Calculated properties

MgHgZn2S4 (I-42m), temperature: 300, mass of: Hg, mass: 65.4 / Boltzmann equation in the hybrid HSE06, with Hg's mass set to 65.4 / mean lattice thermal conductivity at 300 K by the Boltzmann equation in HSE06, with one element's mass changed: 7.51 W/(m K) / lattice thermal conductivity in its best direction at 300 K by the Boltzmann equation in HSE06, with one element's mass changed: 7.88 W/(m K) / lattice thermal conductivity in its worst direction at 300 K by the Boltzmann equation in HSE06, with one element's mass changed: 6.77 W/(m K) / ratio of the best direction's lattice thermal conductivity to the worst's at 300 K by the Boltzmann equation in HSE06, with one element's mass changed: 1.16 / mean lattice thermal conductivity with one isotope of each element at 300 K by the Boltzmann equation in HSE06, with one element's mass changed: 7.62 W/(m K) / mean width of the phonons, as a share of their frequency, at 300 K by the Boltzmann equation in HSE06, with one element's mass changed: 2.06 %
BiSb2Te4 (R-3m) / r²SCAN+rVV10 / colour CIELAB (L*): 90 / colour CIELAB (a*): -1 / colour CIELAB (b*): -2 / colour CIELAB (C*): 2
Sc2Ni3IrSi4 (P-4m2) / DFT-r2SCAN (remark: metallic, and in good metals electrons carry most of the heat) / bulk over shear modulus: 2.24 / longitudinal sound speed: 6.41 km/s / transverse sound speed: 3.39 km/s / mean sound speed: 3.79 km/s / Debye temperature: 468 K / minimum lattice thermal conductivity: 1.3 W/(m K)
IrNiSi4 (R-3m), +0.8% uniaxial deformation along [0001] / DFT-r2SCAN / lattice constant a: 3.906 Å / lattice constant c: 19.38 Å / density: 7.068 g/cm³ / mean distance to the nearest neighbour: 2.366 Å / shortest distance from Si to its first shell of neighbours: 2.337 Å / longest distance from Si to its first shell of neighbours: 2.749 Å
plumboselite (Pb3O2(SeO3)) / r²SCAN and r²SCAN+rVV10 / refractive indices for light polarised (along a): 2.281 / refractive indices for light polarised (along b): 2.241 / refractive indices for light polarised (along c): 2.209
Ti3MnRh2Al3 (P-62m) / DFT-r2SCAN / shear modulus: 72.8 GPa / Young's modulus: 191 GPa / Poisson ratio: 0.31 / density: 6.15 g/cm³ / hydrostatic bulk modulus: 167 GPa / universal anisotropy index: 0.18
Sc2MnGeSi (C2/m) / DFT-r2SCAN / resistivity times mean free path along worst axis: 75.6 ×10⁻¹⁶ Ω m²
LaGdAu2Ge2 (P3m1) / DFT-r2SCAN / formation energy: -0.93 eV per atom
LaPdZn3 (P6_3/mmc) / DFT-r2SCAN / mean Bader charge (La): 1.35 e / mean Bader charge (Pd): -0.68 e / mean Bader charge (Zn): -0.22 e
C11H15N3O2 (C2/c) / DFT-HSE06 / calculated least direct gap: 3.25 eV / calculated band gap with spin-orbit coupling: 3.25 eV
TlNpO2(CO3) (P63/mmc) / DFT-r2SCAN / net magnetic moment: 0.00 μB per atom
MgZr4Se8 (C2/m) / DFT-r2SCAN / mean Bader basin volume (Mg): 6.1 Å³ / mean Bader basin volume (Zr): 13.8 Å³ / mean Bader basin volume (Se): 32.5 Å³
Sr2Pd4GeBi3 (P-4m2) / DFT-r2SCAN / mean Bader basin volume (Sr): 20.2 Å³ / mean Bader basin volume (Pd): 23.4 Å³ / mean Bader basin volume (Ge): 22.6 Å³ / mean Bader basin volume (Bi): 28.3 Å³
Ba3Sr3Zn2 (Immm) / WC / formation energy: -0.03 eV per atom
ilmenite-type MgGeO3 (R-3), self-trapped hole / DFT-r2SCAN / trapping energy: 0.81 eV / level above valence band: 2.16 eV / distortion energy: 1.35 eV
ZrTi2Ni2 (P4/mbm) / DFT-r2SCAN / width of hyperbolic range: 0.00 eV / mean interband ε2 from 800 to 2500 nm: 58
HgMgS2 (R3m) / LAK / calculated smallest direct gap: 1.314 eV
CeCd (P4/mmm) / DFT-r2SCAN / density: 7.16 g/cm³
CaCu5-type LaNi5 (P6/mmm) / r²SCAN+rVV10 / mean energy of a set of vacancies: 1.30 eV
Li2Nb2FeRuPb2 (P-4m2), superlattice, 1/1 stacking / SevenNet-0+D3(BJ) (machine-learned potential) / bulk modulus: 141 GPa
VCoRhSn (F-43m) / DFT-r2SCAN / density: 9.47 g/cm³ / energy above competing phases: 59 meV/atom / cohesive energy: 4.79 eV/atom / states at Fermi level: 0.55 per eV per atom
RbCe2CuS4 (Cmcm) / r²SCAN+rVV10 / electron mass (along a): 0.55 m_e / electron mass (along b): 1.0 m_e / electron mass (along c): 3.0 m_e
Fr2NaIrF6 (Fm-3m) / DFT-HSE06 / calculated least direct gap: 4.42 eV / calculated band gap with spin-orbit coupling: 4.11 eV / calculated least direct gap with spin-orbit coupling: 4.11 eV
NiCu3Al6 (P3m1) / DFT-PBEsol / formation energy: -0.31 eV per atom
Cs2LiRhF6 (Fm-3m) / DFT-PBEsol / elastic constant C44: 30.40 GPa / Poisson's ratio (Hill average): 0.396
Ni6AlSb (P4/mmm) / DFT-r2SCAN / calculated band gap: 0.00 eV
Ni4TaNb4Sb3O24 (P1) / r²SCAN+U / bulk modulus: 195 GPa
La2Cu4Ga3Ge (P-4m2) / DFT-r2SCAN / states at the Fermi level: 0.49 per eV per atom
Ca2Mg2In2N (I4_1/amd) / DFT-r2SCAN / states at the Fermi level per eV per atom of its element (Ca 3d): 0.17 / states at the Fermi level per eV per atom of its element (In 5s): 0.029 / states at the Fermi level per eV per atom of its element (In 5p): 0.42 / states at the Fermi level per eV per atom of its element (N 2p): 0.060
La12Co6Cu (Im-3) / DFT-r2SCAN / states at the Fermi level: 0.90 per eV per atom
Sm3Hg5In (P6_3/mcm) / DFT-r2SCAN / density: 11.52 g/cm³ / energy above competing phases: 4 meV/atom / states at Fermi level: 0.51 per eV per atom
α-Pt2Si / r²SCAN+SOC / density of states within about 0.2 eV of the Fermi level: 0.253 states/eV per atom